DFT results

Formula & Symmetry & Functional & Result \\
\hline
MgScPdSn & F$\bar{4}$3m & BLYP & volume of the conventional unit cell (Z = 4) 329.3 Å³ \\
La$_{6}$TaO$_{12}$ & R$\bar{3}$ & r2SCAN+rVV10 & volume of the conventional unit cell (hexagonal axes) 907.4 Å³; number of formula units Z 3; volume per atom 15.92 Å³ \\
TlGaS$_{2}$ & I4/mcm & HSE06 & volume of the conventional unit cell (16 atoms) 414.2 Å³ \\
ScTlSe$_{2}$ & R$\bar{3}$m & PET-OMAD-S (machine-learned potential) & volume of the conventional unit cell (hexagonal axes) 299.4 Å³; number of formula units Z 3 \\